Calculated properties

melt-quenched amorphous Al0.3Mg0.28Si0.27Zr0.15O0.628N0.628 by r2SCAN+rVV10 (remark: a learned potential made the glass) → vibrational entropy at 300 K 1.71 k_B per atom, ZPVE 88.9 meV/atom
trigonal BaRu2O6 (space group P-31m, trigonal) by PBEsol+DMFT → electronic specific heat coefficient Cel/T 10.665 mJ/(mol K²)
monoclinic Cs3Y2PaS6 (space group C2/m, monoclinic) by r2SCAN+rVV10 → E_hull 23 meV/atom, E_coh 5.04 eV/atom, electronic DOS g(EF) 0.45 per eV per atom, unrenormalized Sommerfeld coefficient γ0 12.7 mJ/(mol K²), volumetric mass density 4.82 g/cc, spin-orbit-corrected formation energy per atom -2.014 eV/atom
tetragonal UNi4P2 (space group P42/mnm, tetragonal) by r2SCAN, harmonic → lattice vibrational entropy (r2SCAN, T = 298 K) 205.1 J/(mol K), ω_max(Γ) (r2SCAN, no LO-TO splitting) 354 cm-1, softest unstable phonon frequency calculated with the r2SCAN functional (negative, or 0 if there is none) 0 cm-1, softest optical mode frequency at the Γ point (r2SCAN, negative for an unstable mode) 89 cm-1, mode-averaged phonon frequency ω_avg from the r2SCAN meta-GGA 203 cm-1, ZPVE (r²SCAN) 37.7 meV/atom